First-principles data

crystal, space group, case, functional, remark, result
TaS₃, C2/m, "S_Ta + Ta_S antisite pair, charge: 0", r²SCAN+rVV10, "ends as another defect, in which an exchanged atom lies far from the site that it was given", E_f (close antisite pair) 4.01 eV
BiBO3, P21/c, at 600 K, DFT-r2SCAN, -, lattice thermal conductivity 1.3 W/mK; kL (no isotope scattering) 1.3 W/mK; lattice thermal conductivity at a crystallite size of 100 nm 1.2 W/mK; phonon thermal diffusivity Dph 0.48 mm²/s; constant-volume volumetric heat capacity ρc_v 2.72 MJ/(m³ K); anharmonic phonon linewidth as a percentage of phonon frequency (weighted by heat capacity) 7.5
In₂TeCl, Pmmn, -, r²SCAN+rVV10, -, Bader volume averaged over In sites 26.4 Å^3; Bader volume averaged over Te sites 38.5 Å^3; Bader volume averaged over Cl sites 29.0 Å^3
Rb₂Ga₂SiGe, P6̄m2, +2% biaxial strain in the (0001) plane, MACE-MPA-0 (machine-learned potential), -, elastic strain energy 7.034 meV/atom; avg. in-plane stress (+ = tension) 1.763 GPa
Mg₂Cu₃Al₂, R3̄m, -, DFT-r2SCAN, -, 11 component of the elastic stiffness tensor in Voigt notation 173 GPa; 12 component of the elastic stiffness tensor in Voigt notation 70.7 GPa; 13 component of the elastic stiffness tensor in Voigt notation 43.0 GPa; 33 component of the elastic stiffness tensor in Voigt notation 123 GPa; 44 component of the elastic stiffness tensor in Voigt notation 50.4 GPa; 14 component of the elastic stiffness tensor in Voigt notation -19.7 GPa
Fe4CoNi3B4, Amm2, -, PBEsol+DMFT, -, highest long-lived on-site d-electron moment in the paramagnetic (PM) phase 1.318 μB; maximum instantaneous local moment of a d shell 2.112 μB; quasiparticle mass enhancement 2.467
Fe₃TiSb₂(PO₄)₆, P1, -, r²SCAN+U, -, volume scaling exponent of the magnetic moment 0.01; inverse volume compressibility 60.6 GPa
TiBiSb, Fmmm, -, DFT-r2SCAN, -, CIE L* 80; colour parameter a* 1; b* value -1; CIELAB chroma C* 1